formula	symmetry	case	theory	remark	result	experiment
Ge(TeO3)2	P21/c, monoclinic	Ge-site Al	HSE06	-	(0/1−) acceptor level above the valence band 0.79 eV; (0/1−) acceptor level below the conduction band 4.59 eV	-
BaTa2O6 (barium metatantalate)	P-31m, trigonal	Ba-site La	HSE06	-	(1+/1−) transition level above the valence band 4.86 eV; (1+/1−) transition level below the conduction band 1.08 eV	-
CuZnGaSe3	Cm, monoclinic	Cu-site Mg	HSE06	-	(1+/0) donor level above the valence band 1.18 eV; (1+/0) donor level below the conduction band 0.01 eV	-
LiSbF6 (lithium hexafluoroantimonate)	R-3, rhombohedral	Li monovacancy	HSE06	further charges may be stable	(0/1−) acceptor level above the valence band 1.15 eV; (0/1−) acceptor level below the conduction band 6.61 eV	-
In2TeSe4	I4/m	As on Te's site	HSE06	-	(1+/0) donor level above the valence band 0.67 eV; (1+/0) donor level below the conduction band 1.38 eV; (0/1−) acceptor level above the valence band 1.55 eV; (0/1−) acceptor level below the conduction band 0.50 eV	-
CsNbB2O6	Pmn21	W on Nb's site	HSE06	-	(1+/0) donor level above the valence band 3.97 eV; (1+/0) donor level below the conduction band 0.84 eV; (0/1−) acceptor level above the valence band 4.29 eV; (0/1−) acceptor level below the conduction band 0.52 eV	-
anorthite (CaAl2Si2O8)	P-1	Al on Ca's site, site 2i at 0.19 0.08 0.08	HSE06	further charges may be stable	(1+/1−) transition level above the valence band 5.02 eV; (1+/1−) transition level below the conduction band 1.70 eV	-
monoclinic hafnia	P21/c, monoclinic	Sn–Cu defect pair (Sn_Hf–Cu_i)	PBE0	some electrons of Sn_Hf–Cu_i(-3) may be the host's own; the host may rearrange around Sn_Hf–Cu_i(-3)	(1−/3−) transition level above the valence band 5.61 eV	-
Ti2Pd2AlSb	I-42d, tetragonal	Sb-site N	DD-RSH-CAM	-	(0/1−) acceptor level above the valence band 0.38 eV	-
CdZnTe2	R3m, rhombohedral	Zn-site Al	HSE06	-	(1+/0) donor level above the valence band 1.67 eV; (1+/0) donor level below the conduction band 0.01 eV	-
Sr2Zr3O8	C2/m, monoclinic	H at an interstitial site	HSE06	-	(1+/1−) transition level above the valence band 4.29 eV; (1+/1−) transition level below the conduction band 1.21 eV	-
Bi2Se2S	Pnma, orthorhombic	S-site F	DD-RSH-CAM	further charges may be stable	(1+/1−) transition level above the valence band 1.44 eV; (1+/1−) transition level below the conduction band 0.03 eV	-
AlN (aluminum nitride)	-	Ru at an interstitial site	HSE06	-	(3+/2+) triple donor level above the valence band 0.41 eV; (3+/2+) triple donor level below the conduction band 5.19 eV; (2+/1+) double donor level above the valence band 3.44 eV; (2+/1+) double donor level below the conduction band 2.16 eV; (1−/2−) double acceptor level above the valence band 4.89 eV; (1−/2−) double acceptor level below the conduction band 0.71 eV	-
MgCd2ZnTe4	I-4, tetragonal	Te monovacancy	DD-RSH-CAM	-	(2+/0) transition level above the valence band 1.17 eV; (2+/0) transition level below the conduction band 1.46 eV; (0/2−) transition level above the valence band 2.31 eV; (0/2−) transition level below the conduction band 0.31 eV	-
inverse spinel MgGa2O4	Imma	O vacancy, site 8i at 0.24 0.25 0.0	r2SCAN with HSE06 band edges	further charges may be stable	(2+/1+) double donor level above the valence band 2.89 eV; (2+/1+) double donor level below the conduction band 1.66 eV; (1+/0) donor level above the valence band 2.97 eV; (1+/0) donor level below the conduction band 1.58 eV	-
Ag2VO2(AsO4)	P-1	As vacancy	r2SCAN with HSE06 band edges	-	(4−/5−) transition level above the valence band 2.63 eV; (4−/5−) transition level below the conduction band 0.27 eV	-
c-boron nitride	-	B monovacancy	HSE06	v_B(-3) may not be converged	(2−/3−) triple acceptor level above the valence band 3.51 eV; (2−/3−) triple acceptor level below the conduction band 2.29 eV	-
amorphous InGaZnO₄	-	gold interstitial defect, avg. over sites	HSE06	this method failed its lab check; a learned potential made the glass; often metastable	(1+/0) donor level above the valence band 3.39 eV; (1+/0) donor level below the conduction band -0.69 eV; (0/1−) acceptor level above the valence band 2.33 eV; (0/1−) acceptor level below the conduction band 0.37 eV; (1+/1−) transition level above the valence band 2.92 eV; (1+/1−) transition level below the conduction band -0.23 eV	-
MoSeS (molybdenum sulfide selenide)	P-3m1, trigonal	Se-site N	r2SCAN+rVV10 with HSE06 band edges	-	(0/1−) acceptor level above the valence band 0.18 eV; (0/1−) acceptor level below the conduction band 1.08 eV	-
Cd2(SO4)(OH)2	C2/c, monoclinic	O-site C, site 8f at 0.11 0.42 0.41	HSE06	-	(2+/1+) double donor level above the valence band 2.36 eV; (2+/1+) double donor level below the conduction band 2.21 eV; (1−/2−) double acceptor level above the valence band 4.07 eV; (1−/2−) double acceptor level below the conduction band 0.50 eV	-
NaZnPO4 (sodium zinc phosphate)	P21/c, monoclinic	native O interstitial	r2SCAN with HSE06 band edges	-	(1+/0) donor level above the valence band 0.81 eV; (1+/0) donor level below the conduction band 5.06 eV; (1−/2−) double acceptor level above the valence band 4.31 eV; (1−/2−) double acceptor level below the conduction band 1.56 eV	-
MoO3-II	P21/m	interstitial Li	HSE06	further charges may be stable	(1+/0) donor level above the valence band 3.06 eV; (1+/0) donor level below the conduction band 0.48 eV	-
Sr2ZrO4	Pbam	interstitial Zr	DD-RSH-CAM	further charges may be stable	(1+/0) donor level above the valence band 5.28 eV; (1+/0) donor level below the conduction band 1.27 eV	-
Ba2GeAs2	P21/c, monoclinic	Ge monovacancy	r2SCAN+rVV10 with HSE06 band edges	-	(0/2−) transition level above the valence band 0.67 eV; (0/2−) transition level below the conduction band 0.24 eV	-
amorphous SrTiO3	-	N on O's site, mean over sites	r2SCAN	the same calculation in HSE06 failed its lab check; a learned potential made the glass	(1+/0) donor level above the valence band 1.68 eV; (0/1−) acceptor level above the valence band 1.34 eV; (1+/1−) transition level above the valence band 1.51 eV	-
Al4CO4 (aluminum tetraoxycarbide)	Cmc21, orthorhombic	antisite O on the C sublattice	DD-RSH-CAM	further charges may be stable	(2+/0) transition level above the valence band 3.99 eV; (2+/0) transition level below the conduction band 2.73 eV; (0/1−) acceptor level above the valence band 6.03 eV; (0/1−) acceptor level below the conduction band 0.69 eV	-
Mg3ZnO4	Pm-3m, cubic	native O interstitial	r2SCAN with HSE06 band edges	further charges may be stable	(0/2−) transition level above the valence band 3.71 eV; (0/2−) transition level below the conduction band 0.49 eV	-
monoclinic zirconium dioxide	-	Hf–N defect pair (Hf_Zr–N_O)	r2SCAN	-	(4+/2+) transition level above the valence band 0.66 eV; (2+/1−) transition level above the valence band 1.07 eV	-
Sr2(CN2)Cl2	C2/m, monoclinic	antisite N on the Cl sublattice	DD-RSH-CAM	-	(1−/2−) double acceptor level above the valence band 4.98 eV; (1−/2−) double acceptor level below the conduction band 2.15 eV	-
wurtzite gallium arsenide	-	Ga-site Sn	HSE06	-	(1+/0) donor level above the valence band 1.34 eV; (1+/0) donor level below the conduction band 0.00 eV	GaAs (F-43m): defect level below the conduction band 0.006 eV (for Sn, simple donor), defect level below the conduction band 5.817 meV, or 0.005817 eV (for Sn, donor, Ga site)
Al4SnO7	Pmn21, orthorhombic	antisite Al on the Sn sublattice	r2SCAN with HSE06 band edges	-	(1+/0) donor level above the valence band 2.95 eV; (1+/0) donor level below the conduction band 1.72 eV; (0/1−) acceptor level above the valence band 4.38 eV; (0/1−) acceptor level below the conduction band 0.28 eV	-
delta′-strontium metasilicate	P21/c, monoclinic	O-site N, site 4e at 0.32 0.06 0.54	HSE06	-	(3+/2+) triple donor level above the valence band 0.95 eV; (3+/2+) triple donor level below the conduction band 5.56 eV; (0/1−) acceptor level above the valence band 2.15 eV; (0/1−) acceptor level below the conduction band 4.36 eV	-